Computed values

At the PET-OMat-S (machine-learned potential) level, ZnNiRuSc (Pmmm, No. 47) shows an E_form of -0.35 eV/atom. According to r2SCAN, Ge2Si2O7 (C2) has an E_form of -2.20 eV/atom. According to LAK, Pb3ZrNb2O9 (Cm) (remark: doubtful: it includes the strain energy of another functional's geometry) has an E_form of -2.40 eV/atom. At the PBEsol level, RuNiSrSiGe (Imm2, No. 44) (3 + 3 superlattice) shows an E_form of -0.58 eV/atom. At the OFR2 level, In5ZnMg4 (P-1, No. 2) (remark: doubtful: it includes the strain energy of another functional's geometry) shows an E_form of -0.06 eV/atom. In experiments on ZnAl2O4 (cubic, Fd-3m), the formation enthalpy is -2071.1 kJ/mol (298 K). At the r2SCAN+D3(BJ)-ATM level, ZnAl2O4 (Cmcm) shows an E_form of -2.76 eV/atom. At the r2SCAN level, Sr2Ir5Si4 (Fmmm) shows an E_form of -0.85 eV/atom. According to r2SCAN, DyPS4 (I41/acd) has an E_form of -1.22 eV/atom.